ordered Ga₀.₇₅Al₀.₂₅P (I4̄2m, No. 121)
functional: r²SCAN
bulk modulus: 88 GPa

Sc₂Mg₁₄N₃ (P3̄m1, No. 164)
functional: r²SCAN
bulk modulus: 56 GPa